Q: What does r²SCAN give for Rh5CoV2 (Pbam)?
A: The per-atom electron population of the occupied V(3d) states is 3.8, the occupied V 3d band center relative to the Fermi level is -2.48 eV, the per-atom electron population of the occupied Co(3d) states is 7.7, the occupied Co 3d band center relative to the Fermi level is -2.40 eV, the per-atom electron population of the occupied Rh(4d) states is 8.2 and the occupied Rh 4d band center relative to the Fermi level is -3.22 eV.

Q: What does r2SCAN+U give for Co2Na7RbO6 (C2/m)?
A: The per-atom electron population of the occupied Rb(4p) states is 5.9, the mean energy of the filled rubidium 4p states measured from the valence band edge is -11.82 eV, the per-atom electron population of the occupied Co(3d) states is 7.2, the mean energy of the filled cobalt 3d states measured from the valence band edge is -3.06 eV, the per-atom electron population of the occupied O(2p) states is 5.3 and the mean energy of the filled oxygen 2p states measured from the valence band edge is -2.19 eV.

Q: What does r2SCAN+rVV10 give for In5AgTe8 (F-43m)?
A: The per-atom electron population of the occupied Ag(4d) states is 9.9, the occupied Ag 4d band center relative to the Fermi level is -3.79 eV, the per-atom electron population of the occupied In(5s) states is 1.1, the occupied In 5s band center relative to the Fermi level is -5.80 eV, the per-atom electron population of the occupied In(5p) states is 1.8 and the per-atom electron population of the occupied Te(5s) states is 1.7.

Q: What does r²SCAN give for CuPt6Ti5 (Immm)?
A: The per-atom electron population of the occupied Ti(3d) states is 2.9, the occupied Ti 3d band center relative to the Fermi level is -2.40 eV, the per-atom electron population of the occupied Pt(5d) states is 8.9, the occupied Pt 5d band center relative to the Fermi level is -4.25 eV, the per-atom electron population of the occupied Cu(3d) states is 9.7 and the occupied Cu 3d band center relative to the Fermi level is -2.97 eV.

Q: What does r²SCAN give for AlScGe (Cmcm)?
A: The per-atom electron population of the occupied Sc(3d) states is 1.9, the occupied Sc 3d band center relative to the Fermi level is -2.04 eV, the per-atom electron population of the occupied Al(3p) states is 2.1, the occupied Al 3p band center relative to the Fermi level is -4.40 eV, the per-atom electron population of the occupied Ge(4s) states is 1.3 and the occupied Ge 4s band center relative to the Fermi level is -8.94 eV.

Q: What does r²SCAN give for SnGa2Nb5 (Fmmm)?
A: The per-atom electron population of the occupied Sn(5s) states is 1.2, the occupied Sn 5s band center relative to the Fermi level is -8.35 eV, the per-atom electron population of the occupied Sn(5p) states is 2.8 and the occupied Sn 5p band center relative to the Fermi level is -3.24 eV.

Q: What does r²SCAN give for EuFe4Al8 (I4/mmm)?
A: The per-atom electron population of the occupied Al(3p) states is 2.2 and the occupied Al 3p band center relative to the Fermi level is -3.69 eV.

Q: What does r²SCAN give for HfTa(PO4)3 (R3c)?
A: The per-atom electron population of the occupied Hf(5d) states is 1.7, the mean energy of the filled hafnium 5d states measured from the valence band edge is -3.87 eV, the per-atom electron population of the occupied Ta(5d) states is 2.3, the mean energy of the filled tantalum 5d states measured from the valence band edge is -4.62 eV, the per-atom electron population of the occupied P(3p) states is 1.0 and the mean energy of the filled phosphorus 3p states measured from the valence band edge is -5.16 eV.

Q: What does r²SCAN give for TlPd6V (P4/mmm)?
A: The per-atom electron population of the occupied Tl(6p) states is 1.8 and the occupied Tl 6p band center relative to the Fermi level is -3.62 eV.

Q: What does r²SCAN give for Rh2HfLa (P4/mmm)?
A: The per-atom electron population of the occupied La(5d) states is 2.3, the occupied La 5d band center relative to the Fermi level is -2.23 eV, the per-atom electron population of the occupied La(4f) states is 0.2, the occupied La 4f band center relative to the Fermi level is -1.76 eV, the per-atom electron population of the occupied Hf(5d) states is 2.8 and the occupied Hf 5d band center relative to the Fermi level is -3.15 eV.

Q: What does r²SCAN give for OsPdBa2O6 (C2/m)?
A: The per-atom electron population of the occupied Ba(5p) states is 5.9, the occupied Ba 5p band center relative to the Fermi level is -11.84 eV, the per-atom electron population of the occupied Pd(4d) states is 8.5, the occupied Pd 4d band center relative to the Fermi level is -2.76 eV, the per-atom electron population of the occupied Os(5d) states is 5.1 and the occupied Os 5d band center relative to the Fermi level is -5.21 eV.

Q: What does r2SCAN+rVV10 give for InCsO (Cmce)?
A: The per-atom electron population of the occupied O(2p) states is 5.1 and the occupied O 2p band center relative to the Fermi level is -3.66 eV.

Task: estimate the r²SCAN result for Na4Be2SnSi6O18·2H2O (C2/c).
Answer: per-atom electron population of the occupied Sn(5s) states 0.6, mean energy of the filled tin 5s states measured from the valence band edge -6.98 eV, per-atom electron population of the occupied Sn(5p) states 0.9, mean energy of the filled tin 5p states measured from the valence band edge -4.38 eV, per-atom electron population of the occupied H(1s) states 0.4 and mean energy of the filled hydrogen 1s states measured from the valence band edge -6.44 eV

Q: What does r²SCAN give for Np2SrN4 (Cmcm)?
A: The per-atom electron population of the occupied Np(6d) states is 1.8, the mean energy of the filled neptunium 6d states measured from the valence band edge is -3.23 eV, the per-atom electron population of the occupied Np(5f) states is 3.8, the mean energy of the filled neptunium 5f states measured from the valence band edge is -1.20 eV, the per-atom electron population of the occupied N(2p) states is 3.8 and the mean energy of the filled nitrogen 2p states measured from the valence band edge is -2.59 eV.

Q: What does r2SCAN+rVV10 give for Rb2AcNpTe4 (P2/m)?
A: The per-atom electron population of the occupied Np(5f) states is 4.2, the mean energy of the filled neptunium 5f states measured from the valence band edge is -0.55 eV, the per-atom electron population of the occupied Te(5s) states is 1.7, the mean energy of the filled tellurium 5s states measured from the valence band edge is -10.20 eV, the per-atom electron population of the occupied Te(5p) states is 4.7 and the mean energy of the filled tellurium 5p states measured from the valence band edge is -1.87 eV.

Q: What does r²SCAN give for ZrHf3N4 (P6_3/mmc)?
A: The per-atom electron population of the occupied Hf(5d) states is 2.4, the occupied Hf 5d band center relative to the Fermi level is -4.98 eV, the per-atom electron population of the occupied Zr(4d) states is 2.6, the occupied Zr 4d band center relative to the Fermi level is -3.74 eV, the per-atom electron population of the occupied N(2p) states is 4.1 and the occupied N 2p band center relative to the Fermi level is -5.78 eV.

Q: What does r²SCAN give for Hf2Ru5GeB2 (P4/mbm)?
A: The per-atom electron population of the occupied Ge(4p) states is 2.7, the occupied Ge 4p band center relative to the Fermi level is -4.04 eV, the per-atom electron population of the occupied B(2p) states is 2.4 and the occupied B 2p band center relative to the Fermi level is -4.19 eV.

Q: What does r²SCAN give for La2Cr2Ge2N (C2/m)?
A: The per-atom electron population of the occupied Ge(4s) states is 1.4, the occupied Ge 4s band center relative to the Fermi level is -8.59 eV, the per-atom electron population of the occupied Ge(4p) states is 3.0, the occupied Ge 4p band center relative to the Fermi level is -2.40 eV, the per-atom electron population of the occupied N(2p) states is 4.0 and the occupied N 2p band center relative to the Fermi level is -3.69 eV.

Task: estimate the r2SCAN+rVV10 result for SrGe2As2 (R-3m).
Answer: per-atom electron population of the occupied Ge(4s) states 1.7, occupied Ge 4s band center relative to the Fermi level -8.16 eV, per-atom electron population of the occupied Ge(4p) states 2.3, per-atom electron population of the occupied As(4s) states 1.6, occupied As 4s band center relative to the Fermi level -11.44 eV and per-atom electron population of the occupied As(4p) states 3.9

Task: estimate the r2SCAN+U result for Ni2CoTi3P6O24 (P1).
Answer: per-atom electron population of the occupied P(3p) states 1.0, mean energy of the filled phosphorus 3p states measured from the valence band edge -6.68 eV, per-atom electron population of the occupied O(2p) states 5.0 and mean energy of the filled oxygen 2p states measured from the valence band edge -4.47 eV

Task: estimate the r²SCAN result for La13Zn2 (P-1).
Answer: per-atom electron population of the occupied La(5d) states 2.3, occupied La 5d band center relative to the Fermi level -0.97 eV, per-atom electron population of the occupied La(4f) states 0.1, occupied La 4f band center relative to the Fermi level -0.63 eV, per-atom electron population of the occupied Zn(3d) states 9.9 and occupied Zn 3d band center relative to the Fermi level -7.13 eV

Task: estimate the r2SCAN+U result for Ba2Cu7As6O24 (P-1).
Answer: per-atom electron population of the occupied Ba(5p) states 5.9, mean energy of the filled barium 5p states measured from the valence band edge -9.98 eV, per-atom electron population of the occupied Cu(3d) states 9.2, mean energy of the filled copper 3d states measured from the valence band edge -3.27 eV, per-atom electron population of the occupied As(4s) states 0.5 and mean energy of the filled arsenic 4s states measured from the valence band edge -8.67 eV

Q: What does r²SCAN give for La2BaF8 (C2/m)?
A: The per-atom electron population of the occupied Ba(5p) states is 5.9, the mean energy of the filled barium 5p states measured from the valence band edge is -9.00 eV, the per-atom electron population of the occupied La(5d) states is 0.9, the mean energy of the filled lanthanum 5d states measured from the valence band edge is -2.22 eV, the per-atom electron population of the occupied La(4f) states is 0.2 and the mean energy of the filled lanthanum 4f states measured from the valence band edge is -1.43 eV.

Task: estimate the r²SCAN result for Zn17Y2 (R-3m).
Answer: per-atom electron population of the occupied Y(4d) states 3.1, occupied Y 4d band center relative to the Fermi level -2.12 eV, per-atom electron population of the occupied Zn(3d) states 10 and occupied Zn 3d band center relative to the Fermi level -7.79 eV